Simulation summary

r²SCAN gives TiTaCrRu (space group P4mm) a unit cell volume (Z = 1) of 59.04 Å³.
PET-MAD-S 1.6 (machine-learned potential) predicts that Pt5SnPb (space group P4/mmm) has a unit cell volume (7 atoms) of 127.2 Å³ and a volume per atom of 18.16 Å³.
HSE06 predicts that Mg6Pd2Cu (space group P-3m1) has a unit cell volume of 159.1 Å³ and a number of atoms in the cell of 9.
HSE06 predicts that CaBeSi2P4 (space group Pc) has a unit cell volume of 337.6 Å³, a number of atoms in the cell of 16 and a volume per atom of 21.10 Å³.
revTPSS predicts that InGaAlAs3 (space group P3m1) has a unit cell volume (Z = 1) of 148.4 Å³ and a volume per atom of 24.73 Å³.
PBE gives NbFeSi (space group Pnma) a unit cell volume of 163.0 Å³ and a number of atoms in the cell of 12.
MACE-MPA-0 (machine-learned potential) gives Al3GaS6 (space group R3) a unit cell volume (hexagonal axes, 30 atoms) of 537.1 Å³ and a volume per atom of 17.90 Å³.
r²SCAN gives HgZnTe2 (space group I-42d) a unit cell volume (16 atoms) of 506.3 Å³.
PBE gives MnLi (space group Pm-3m) a unit cell volume of 29.10 Å³, a number of formula units Z of 1 and a volume per atom of 14.55 Å³.
HSE06+D3 predicts that BiInF8 (space group C2/m) has a unit cell volume of 729.2 Å³, a number of atoms in the cell of 40 and a volume per atom of 18.23 Å³.
PBE predicts that Ba2ZrNbO6 (space group P4/mmm) has a unit cell volume of 145.4 Å³ and a number of formula units Z of 1.
rVV10 predicts that beryllium acetylide (space group P42/mnm) has a unit cell volume (Z = 2) of 60.53 Å³.